First-principles data

intermetallic Ta3Mo5 (space group Immm) by r2SCAN -> average Bader volume of Ta 15.4 Å³, average Bader volume of Mo 17.0 Å³
vanadium oxide (VO2) (space group I4/m) by r²SCAN+U -> one-dimensional r.m.s. amplitude of vibration of vanadium atoms at 298 K 0.068 Å, one-dimensional r.m.s. amplitude of vibration of oxygen atoms at 298 K 0.075 Å
intermetallic MoNi2 (space group P6/mmm) by BEEF-vdW -> average DOS within approximately ±0.2 eV of the Fermi level 0.961 states/eV per atom, average v_F 3.703 10⁵ m/s
rubidium cadmium zirconium fluoride (RbCdZrF7) (space group Cmcm) by r2SCAN -> effective mass of electrons along the crystallographic c axis 0.63 m₀, electron effective mass along a 0.63 m₀, conduction-band effective mass along b 0.66 m₀
strontium ruthenium rhodium boride (Sr2Ru2Rh3B4) (space group Fmmm) by r2SCAN -> reflectance at 450 nm 38 %, reflectance at 550 nm 42 %, reflectance at 633 nm 51 %, reflectance at 650 nm 51 %
Sr3Pd4Al4 (space group Immm) by r2SCAN -> formation energy -0.68 eV atom⁻¹
SnTeSe4 (space group C2/m) by r²SCAN + spin-orbit coupling (remark: The undoped crystal's own electrons and holes change the coefficient by 10 μV/K or more up to 10¹⁸ per cm³ at 300 K, up to 10¹⁹ at 600 K and up to 10²⁰ at 900 K, and the second set's often at heavier doping and lower temperature too. Those values, of which some even have their sign reversed, hang on the gap, and on giving electrons and holes the same relaxation time. r2SCAN usually makes a gap too narrow. HSE06 gives these bands a gap of 0.47 eV) -> undoped Seebeck coefficient at 300 K in the density-of-states scattering model -182 uV/K, undoped Seebeck coefficient at 600 K in the density-of-states scattering model -140 uV/K, undoped Seebeck coefficient at 900 K in the density-of-states scattering model -116 uV/K
LaOSe2Tl (space group Aem2) by PBE0 -> calculated direct band gap 2.331 eV